Crystal  Functional  Result
Cmcm TiSi2(001) on I-42d AgAlSe2(110)  r²SCAN+rVV10  minimum distance across the interface d_min 2.29 Å; interface dipole potential step ΔV -0.01 eV
film of SrCl2 (111) on Si (111)  r²SCAN+rVV10  minimum distance across the interface d_min 2.28 Å
film of NbPd3 (001) on LuN (100)  r²SCAN+rVV10  minimum distance across the interface d_min 2.07 Å; interface dipole potential step ΔV 2.08 eV
film of ZrRu (110) on hexagonal GaN (11-20), lattice match 2  r²SCAN+rVV10  minimum distance across the interface d_min 2.11 Å; interface dipole potential step ΔV -0.0721 eV
film of Pt2Si (101) on cubic ZnS (110)  r²SCAN+rVV10  minimum distance across the interface d_min 2.39 Å; interface dipole potential step ΔV -0.251 eV
film of Sr3SnO (100) on triclinic HfZrO4 (001) [baddeleyite (001)]  r²SCAN+rVV10  minimum distance across the interface d_min 2.30 Å; interface dipole potential step ΔV -0.868 eV
Pnma Ni2Ge(001) on I-42m Cu2HgGeS4(110)  r²SCAN+rVV10  minimum distance across the interface d_min 2.18 Å; interface dipole potential step ΔV -0.483 eV
film of Mg (0001) on hexagonal MoS2 (0001)  r²SCAN+rVV10  minimum distance across the interface d_min 2.63 Å; interface dipole potential step ΔV -0.89 eV